Computed values

[DFT (r2SCAN)] orthorhombic AlTi4Ge2AsO16 (No. 51): formation energy per atom = -2.62 eV atom⁻¹